Computed values

We ran r2SCAN+rVV10 on Cs4Ce3PuSe8 (space group R-3m) and found that its E above hull is 1 meV/atom, its cohesive energy per atom is 4.57 eV per atom and its ρ_calc is 5.48 g/cm³. We ran r²SCAN on Co₃InSnS₂ (space group R3̄m) and found that its E above hull is 34 meV/atom, its cohesive energy per atom is 4.01 eV per atom, its ρ_calc is 7.32 g/cm³ and its ΔEf with SOC is -0.328 eV per atom. We ran r2SCAN+U on CuNiP2O7 (space group C2) and found that its E above hull is 18 meV/atom and its ρ_calc is 4.21 g/cm³. When MgAl₂Te₂Se₂ (space group C2) is calculated with r2SCAN+rVV10, the E above hull is 14 meV/atom, the cohesive energy per atom is 3.72 eV per atom, the ρ_calc is 4.07 g/cm³ and the ΔEf with SOC is -0.899 eV per atom. We ran r²SCAN on Rb₃Ho(AsO₄)₂ (space group P3̄m1) (remark: 4f levels left out) and found that its E above hull is 0.0 meV/atom and its ρ_calc is 4.83 g/cm³. When Ba5Ti2N6 (space group P-1) is calculated with r²SCAN, the E above hull is 0.0 meV/atom, the cohesive energy per atom is 4.95 eV per atom and the ρ_calc is 5.51 g/cm³. We ran r2SCAN+rVV10 on MgScInCl₆ (space group P3̄1c) and found that its E above hull is 16 meV/atom, its cohesive energy per atom is 3.91 eV per atom and its ρ_calc is 2.66 g/cm³. We ran r2SCAN+U on Gd₂Mn₂O₇ (space group Fd3̄m) and found that its E above hull is 0.0 meV/atom and its ρ_calc is 7.11 g/cm³. When lecontite (NH₄NaSO₄·2H₂O) is calculated with r2SCAN+rVV10, the E above hull is 1 meV/atom, the cohesive energy per atom is 3.83 eV per atom and the ρ_calc is 1.83 g/cm³. In the lab, NH4NaSO4·2H2O (P212121) shows a density of 1.747 g/cm³ (lecontite, from X-ray cell). We ran r2SCAN+rVV10 on Ba₂U₃S₉ (space group C2/c) and found that its E above hull is 50 meV/atom, its cohesive energy per atom is 5.47 eV per atom, its ρ_calc is 5.39 g/cm³ and its ΔEf with SOC is -1.904 eV per atom. When Na₃CoF₆ (space group P2₁/c) is calculated with r2SCAN+U, the E above hull is 0.0 meV/atom and the ρ_calc is 3.31 g/cm³. We ran r2SCAN+U+rVV10 on MnUCl₆ (space group P3̄1c) and found that its E above hull is 40 meV/atom, its ρ_calc is 3.80 g/cm³ and its ΔEf with SOC is -1.873 eV per atom.